First-principles data

K5OBr2Cl [Immm] by r2SCAN+rVV10 => volume 30.9 Å³ per atom
AcWO4 [C2/c] by DFT-HSE06 => calculated band gap 1.43 eV
garnet Y₃Al₅O₁₂ [Ia-3d], migration of the Cl_O–Va_O pair, q=+1 by DFT-HSE06 (remark: At the highest saddle the closed shell isn't the lowest electronic state) => migration barrier (in all three dimensions) 3.84 eV, top of the highest hop in which the guest moves 3.28 eV
DyGa [Cmcm] by DFT-r2SCAN => mean phonon frequency (Dy) 90 cm-1, mean phonon frequency (Ga) 144 cm-1
MnCuGa [Imma] by DFT-r2SCAN => largest atomic moment 4.01 μB, magnetisation 0.00 T, size of the spin polarisation at Fermi level 0.00 %, lead of parallel spins over the best other order -103 meV per magnetic atom
InSb₀.₂₅As₀.₇₅/InAs heterojunction on a (001) AlSb substrate by HSE06 + SOC => electron barrier from the first layer into the second -0.066 eV, hole barrier from the first layer into the second 0.186 eV, calculated first layer's gap 0.056 eV, calculated second layer's gap 0.175 eV
Mn₂AlC [R3m] by DFT-r2SCAN => states at the Fermi level 0.35 per eV per atom
CsSi(P₂O₇)F [P2₁], at T = 600 K by DFT-r2SCAN => lattice thermal conductivity (a) 2.3 W/(m K), lattice thermal conductivity (b) 1.1 W/(m K), lattice thermal conductivity (c) 0.55 W/(m K)
Ba3SrPtBi2 [Immm] by DFT-HSE06 => calculated band gap 0.77 eV
Li₂MgNb₄O₈ [P2/m] by DFT-r2SCAN => volume 10.3 Å³ per atom
Ag₁₀Si₄O₁₃ [P-1], vacant silicon site, 2i site at (0.22, 0.58, 0.75), in equilibrium with the host's decomposition products by r2SCAN with HSE06 band edges => formation energy with Fermi level at valence band top (charge -2) 4.99 eV, formation energy with Fermi level at valence band top (charge -4) 8.99 eV
beta-Zn₂(SeO₃)Cl₂ by r2SCAN+rVV10 => energy above hull 1 meV/atom, cohesive energy 3.46 eV/atom, density 3.76 g/cm³ [experiment: Zn2(SeO3)Cl2 (α, orthorhombic, Pccn): density = 3.64 g/cm³ (calculated from X-ray cell)]
rutile-type PdF2 [P42/mnm], (102) surface, ending in F over Pd by DFT-r2SCAN => filled surface states above valence top 0.12 eV, empty surface states below conduction bottom 0.85 eV, tensile surface stress averaged over directions 0.7 N/m
Cs₇Co₄Se₈ [C2/c] by r2SCAN+rVV10 shifted to the HSE06 gap => refractive index at 589 nm (along b) 1.61, refractive index at 589 nm (at 8° from c) 1.78, refractive index at 589 nm (nearly perpendicular to the bc plane) 1.92
NaLi₂CoF₆ [P1] by r2SCAN+U => energy above hull 20 meV/atom, density 3.24 g/cm³
monoclinic Pd₇Se₂(10-1) on top of orthorhombic MoO₃(100) by r2SCAN+rVV10 => shortest distance across 2.10 Å, interface dipole -1.56 eV